First-principles data

LiAgHgSnS$_{3}$Te (space group P1, No. 1) was studied in HSE06 hybrid DFT, where its mixing energy relative to Ag$_{2}$HgSnS$_{3}$Te and Li$_{2}$HgSnS$_{3}$Te in the Cm structure equals -2.640 meV atom⁻¹.